First-principles data

According to r2SCAN+rVV10, FrFeSe$_{2}$ in C2/c has a D$_{calc}$ of 5.48 g cm⁻³ and an energy relative to competing phases of -68 meV per atom. Measurements on K2Sn2O3 (rhombohedral, R-3m) find a density of 3.98 g/cm³. At the r2SCAN+rVV10 level, K2Sn2O3 in I213 shows a D$_{calc}$ of 4.26 g cm⁻³, an energy relative to competing phases of -50 meV per atom and an E$_{coh}$ of 4.11 eV per atom. According to r2SCAN meta-GGA, LiSi$_{8}$ in P$\bar{6}$m2 has a D$_{calc}$ of 2.31 g cm⁻³, an energy relative to competing phases of 113 meV per atom, an E$_{coh}$ of 4.26 eV per atom and a density of states at the Fermi level of 0.26 per eV per atom. At the DFT-LDA level, Th4Pa3Ru3 in P63mc shows a D$_{calc}$ of 13.45 g cm⁻³ and a density of states at the Fermi level of 1.42 per eV per atom. At the r2SCAN meta-GGA level, Th$_{2}$SnH$_{4}$ in I4/mcm shows a D$_{calc}$ of 9.79 g cm⁻³, an energy relative to competing phases of -17 meV per atom, an E$_{coh}$ of 4.10 eV per atom and a density of states at the Fermi level of 0.41 per eV per atom. At the r2SCAN meta-GGA level, LiLuPb in Pnma shows a D$_{calc}$ of 9.55 g cm⁻³, an E$_{coh}$ of 3.48 eV per atom and a density of states at the Fermi level of 0.16 per eV per atom. According to r2SCAN+D4, Cd2SeCl2 in P3m1 has a D$_{calc}$ of 4.74 g cm⁻³. At the r2SCAN+rVV10 level, monoclinic CsTlI3 in Cm, monoclinic shows a D$_{calc}$ of 5.07 g cm⁻³, an energy relative to competing phases of 96 meV per atom, an E$_{coh}$ of 2.43 eV per atom and a density of states at the Fermi level of 0.09 per eV per atom.